Computed values

Q: What does r²SCAN + SOC give for Ge3Se2S (space group C2/m) (remark: The undoped crystal's own electrons and holes change the coefficient by 10 μV/K or more up to 10¹⁸ per cm³ at 300 K, up to 10¹⁹ at 600 K and up to 10¹⁹ at 900 K, and the second set's often at heavier doping and lower temperature too. Those values hang on the overlap, and on giving electrons and holes the same relaxation time. r2SCAN can close a real gap. HSE06 gives these bands a gap of 0.15 eV)?
A: The intrinsic Seebeck coefficient along the direction of highest electrical conductivity at 300 K is 64 uV/K, the intrinsic Seebeck coefficient along the direction of highest electrical conductivity at 600 K is 49 uV/K, the intrinsic Seebeck coefficient along the direction of highest electrical conductivity at 900 K is 45 uV/K, the undoped Seebeck coefficient along the second-best conducting direction at 300 K is 60 uV/K, the undoped Seebeck coefficient along the second-best conducting direction at 600 K is 48 uV/K and the undoped Seebeck coefficient along the second-best conducting direction at 900 K is 41 uV/K.

Task: estimate the r²SCAN+rVV10 result for monoclinic RhBi2 (001).
Answer: surface energy σ 1.0 J/m2

Q: What does r²SCAN+U give for Ho2NiB4O10 (space group P21/c)?
A: The RMS atomic displacement (Ho, a axis, 298 K) is 0.059 angstrom, the rms displacement of Ho along the b axis at 298 K is 0.054 angstrom, the rms displacement of Ho along c at 298 K is 0.052 angstrom, the RMS atomic displacement (Ni, a axis, 298 K) is 0.055 angstrom, the rms displacement of Ni along the b axis at 298 K is 0.065 angstrom and the rms displacement of Ni along c at 298 K is 0.054 angstrom.

Q: What does r²SCAN+U shifted to the HSE06 gap give for orthorhombic erbium manganite (remark: 4f levels left out)?
A: The theoretical energy difference ΔE (absorption onset minus band gap) is 0.77 eV, the photon energy hν at the 10 per micron onset of direct absorption is 2.96 eV, the coefficient of direct absorption for 589 nm light is 0.021 per μm and the η_max of an ideal 0.5 μm thick solar cell (direct transitions only) is 6.4 %.

Q: What does r²SCAN+rVV10 with HSE06 band edges give for P-3m1 CaO2H2(0001) on F-43m CdTe(111)B?
A: The band offset VBM(CaO2H2) − VBM(CdTe) is -3.02 eV and the band offset CBM(CaO2H2) − CBM(CdTe) is 1.83 eV.

Task: estimate the r²SCAN + SOC result for valence-band holes in HfCoP (space group Pnma) (remark: The undoped crystal's own electrons and holes change the coefficient by 10 μV/K or more up to 10²¹ per cm³ at 300 K, up to 10²¹ at 600 K and up to 10²¹ at 900 K, and the second set's often at heavier doping and lower temperature too. Those values, of which some even have their sign reversed, hang on the overlap, and on giving electrons and holes the same relaxation time. r2SCAN can close a real gap. HSE06 gives these bands no gap).
Answer: 300 K Seebeck coefficient when doped to 1e+18 carriers per cubic centimeter -27 uV/K, 300 K Seebeck coefficient when doped to 1e+19 carriers per cubic centimeter -25 uV/K, 300 K Seebeck coefficient when doped to 1e+20 carriers per cubic centimeter -10 uV/K and 300 K Seebeck coefficient when doped to 1e+21 carriers per cubic centimeter 69 uV/K

Q: What does r²SCAN+U give for Sr4MnRuO8 (space group P4/mmm)?
A: The d ln M/d ln V is 0.71 and the bulk modulus is 136 GPa.

Q: What does r²SCAN + SOC give for NaCrGe2O6 pyroxene?
A: The μ_orb of Cr (spins ∥ b) is -0.029 μ_B.